DFT results

[r2SCAN] Ti2FeAu [P4/mmm]: antiferromagnetic ordering temperature = 859 K, mean-field transition temperature TMF = 1200 K, paramagnetic Curie temperature θp = 1020 K, bandwidth of the spin-wave dispersion = 419 meV
[HSE06] Hf3CaO7 [Cmcm]: volume per atom = 12 A^3/atom